Computed values

crystal, space group, case, theory, remark, result
4H-SiC, -, vacancy–chlorine complex (v_{C}–Cl_{C}), HSE06 hybrid DFT, Cl_C–v_C(+1) has rearranged away from the named sites; Cl_C–v_C(0) has rearranged away from the named sites, transition level ε(+1/0) measured from the VBM 2.54 eV; transition level ε(+1/0) measured down from the CBM 0.60 eV
Li2PdO2, Immm, interstitial Li, HSE06 hybrid DFT, further charges may be stable, transition level ε(+1/0) measured from the VBM 2.32 eV; transition level ε(+1/0) measured down from the CBM 0.88 eV
Cd3O2S, "Cc, No. 9", missing sulfur atom, HSE06 hybrid DFT, further charges may be stable, transition level ε(+2/+1) measured from the VBM 1.09 eV; transition level ε(+2/+1) measured down from the CBM 0.05 eV; transition level ε(+1/0) measured from the VBM 1.13 eV; transition level ε(+1/0) measured down from the CBM 0.01 eV
ordered Mg0.5Cd0.5Te, "Pmc21, No. 26", native cadmium interstitial, HSE06 hybrid DFT, further charges may be stable, transition level ε(+2/+1) measured from the VBM 1.01 eV; transition level ε(+2/+1) measured down from the CBM 1.40 eV; transition level ε(+1/0) measured from the VBM 1.45 eV; transition level ε(+1/0) measured down from the CBM 0.96 eV
HfW2O8, "P213, No. 198", "missing oxygen atom, 4a (0.48, 0.48, 0.48)", HSE06 hybrid DFT, -, transition level ε(+2/+1) measured from the VBM 3.67 eV; transition level ε(+2/+1) measured down from the CBM 1.77 eV; transition level ε(+1/0) measured from the VBM 4.76 eV; transition level ε(+1/0) measured down from the CBM 0.68 eV
LaCuHf2N4, Cmcm, La vacancy, r2SCAN with HSE06 band edges, -, transition level ε(-2/-3) measured from the VBM 0.67 eV; transition level ε(-2/-3) measured down from the CBM 0.34 eV
CuPt-ordered Ga0.5Al0.5As, -, manganese dopant on a gallium site, r2SCAN with HSE06 band edges, further charges may be stable, transition level ε(0/-1) measured from the VBM 0.36 eV; transition level ε(0/-1) measured down from the CBM 1.36 eV
Sc(TeO3)F, "Pnna, No. 52", native oxygen interstitial, r2SCAN with HSE06 band edges, further charges may be stable, transition level ε(0/-2) measured from the VBM 2.09 eV; transition level ε(0/-2) measured down from the CBM 2.50 eV